Simulation summary

When Ti3CrN4 [Pm-3m, no. 221] is calculated with vdW-DF-C09, the volume of the unit cell (Z = 1) is 73.53 Å³.